Within r2SCAN+rVV10 with HSE06 band edges, a missing zinc atom (V_Zn) in ordered Mg0.5Zn0.5Se [Pmn21] is found to have a zero phonon line (electron capture at charge -1) of 1.46 eV, a relaxation energy (electron capture at charge -1) of 0.48 eV, a mean phonon energy (electron capture at charge -1) of 30 meV, a lower bound on the Huang Rhys factor (electron capture at charge -1) of 16.2, a classical barrier to nonradiative capture (electron capture at charge -1) of 0.49 eV and an emission peak if radiative (electron capture at charge -1) of 0.98 eV.
Within GW (G0W0@HSE06), AgAuS2 [C2/m] is found to have a calculated least direct gap of 1.38 eV, a quasiparticle weight at valence top of 0.77 and a quasiparticle weight at conduction bottom of 0.78.
Within r2SCAN+rVV10, C12H9Ag3As2N2O12 [P-1] is found to have an elastic constant (C44) of 17.6 GPa, an elastic constant (C55) of 3.1 GPa, an elastic constant (C66) of 6.2 GPa, an elastic constant (C14) of -0.9 GPa, an elastic constant (C15) of -0.1 GPa and an elastic constant (C16) of -1.1 GPa.
TaReS3Te [P3m1] was studied in rVV10, where its lowest optical phonon at the zone centre (negative if imaginary) equals 24.48 cm⁻¹.
SrCu4Si2 [Cmmm] was studied in r2SCAN meta-GGA, where its states at the Fermi level per eV per atom of its element (Sr 4d) equals 0.45, its states at the Fermi level per eV per atom of its element (Cu 3d) equals 0.11 and its states at the Fermi level per eV per atom of its element (Si 3p) equals 0.43.
Within r2SCAN meta-GGA, Ba2PdCu3Ge4 [P-4m2] is found to have an electrons per atom (filled shells, Ge 4s) of 1.6, a band centre from the Fermi level (filled shells, Ge 4s) of -8.27 eV, an electrons per atom (filled shells, Ge 4p) of 3.3 and a band centre from the Fermi level (filled shells, Ge 4p) of -2.59 eV.
Within r2SCAN meta-GGA, La2Zn5Pb [Cmcm] is found to have a mean interband ε2 from 800 to 2500 nm of 36.
Within r2SCAN+rVV10, Ca(H2PO4)2·H2O [P-1] is found to have a mean Bader basin volume (Ca) of 11.6 Å³, a mean Bader basin volume (H) of 1.5 Å³, a mean Bader basin volume (P) of 2.8 Å³ and a mean Bader basin volume (O) of 16.8 Å³.
Within r2SCAN meta-GGA, NbVFe [Amm2] is found to have a mean Bader basin volume (Nb) of 16.1 Å³, a mean Bader basin volume (V) of 12.4 Å³ and a mean Bader basin volume (Fe) of 14.6 Å³.
BiPdSe [F-43m] was studied in r2SCAN meta-GGA, where its formation energy equals -0.23 eV/atom.
MgAl8 [I4/mmm] was studied in r2SCAN meta-GGA, where its mean Bader basin volume (Mg) equals 5.8 Å³ and its mean Bader basin volume (Al) equals 17.9 Å³.
Within r2SCAN meta-GGA, YCo2As2 [I4/mmm] is found to have a site moments (Co) of 0.92 μB.
Within r2SCAN, with independent particles, Fe3Co7 [P4/mmm] is found to have a film's extinction coefficient k at 365 nm of 3.49 and a film's refractive index n at 365 nm of 2.75.
Within r2SCAN shifted to the HSE06 gap, SrHfN2 [P4/nmm] is found to have a calculated onset above band gap of 0.00 eV, an onset of direct absorption at 10 per μm of 3.65 eV, a direct absorption at 589 nm of 0.00 per μm and an efficiency of an ideal solar cell 0.5 μm thick by direct absorption of 10.4 %.
half-Heusler ScPdBi was studied in r2SCAN meta-GGA, where its density equals 8.84 g/cm³, its energy above competing phases equals -143 meV/atom and its cohesive energy equals 4.38 eV/atom.
AcGaS3 [C2/m] was studied in r2SCAN+rVV10, where its electrons per atom (filled shells, Ga 4s) equals 0.9, its band centre from the valence band top (filled shells, Ga 4s) equals -7.52 eV, its electrons per atom (filled shells, Ga 4p) equals 1.7, its electrons per atom (filled shells, Ac 6d) equals 1.7, its electrons per atom (filled shells, Ac 5f) equals 0.5 and its band centre from the valence band top (filled shells, Ac 5f) equals -2.98 eV.